DFT results

Li2BaCaH6 (Cm)
functional: r2SCAN
net moment per formula unit: 0.00 μB

Co7Ir (Fm-3m)
functional: r2SCAN
net magnetic moment: 14.2 μB per formula unit

InGa2AlO6 (Cm)
functional: r2SCAN
net moment per formula unit: 0.00 μB

CuIn3P2S2 (P-4m2)
functional: r2SCAN
net moment m per formula unit: 0.00 μ_B

SrCaRu2O6 (I-42m)
functional: PBE
remark: another spin order may be lower
net moment: 3.46 μB/formula unit

YCo3NiSn (P2/m)
functional: PBEsol
remark: another spin order may be lower
magnetic moment: 2.66 μB/formula unit

LaOsSbO6 (P312)
functional: PBEsol+SOC
remark: another spin order may be lower
magnetic moment per formula unit: 1.74 μB

K2Sb2Te3 (R-3m)
functional: rev-vdW-DF2
net moment: 0.00 μB/formula unit

CuPdO2 (Pmmm)
functional: r2SCAN
total magnetic moment: 0.00 μB per formula unit

LaTiTe3 (C2/m)
functional: r²SCAN+rVV10
magnetic moment: 0.99 μB/formula unit

Zr3Be3Si2B (P-62m)
functional: r2SCAN
total magnetic moment: 0.00 μB per formula unit

UCoGe (P63/mmc)
functional: r2SCAN
magnetic moment: 2.49 μB per formula unit

SmSbO4 (P-1)
functional: r²SCANh
remark: 4f moments left out
total magnetic moment per formula unit: 0.00 μB

BaPd3 (R-3m)
functional: r2SCAN
remark: the magnetic order is undecided
net magnetisation: 0.26 μB per formula unit

Ir5RhCo10 (C222)
functional: r2SCAN
remark: doubtful; another spin order may be lower
net moment m per formula unit: 22.41 μ_B

MnFe2Pd4Co5 (Pmm2)
functional: TPSS
remark: another spin order may be lower
total spin moment: 19.02 μB per formula unit